Pb3TiO5 (P2_1), K on the Pb site / the study of a defect (r2SCAN, along one configuration coordinate) / width of the defect's emission band at half its height, at 300 K 0.56 eV / defect's Huang-Rhys factor 13.8